Computed values

Calculations on monoclinic Ca2VN3 [C2/c, #15] with HSE06 with spin-orbit coupling yield a density-of-states mass of the n side's electrons of 4.38 mₑ and a calculated excess of its least direct gap over that gap of 0.08 eV.